ordered Ba0.5Ca0.5Pt in P-6m2 was studied in r2SCAN meta-GGA, where its cell volume V equals 109.6 Å³ and its number of atoms in the cell equals 4.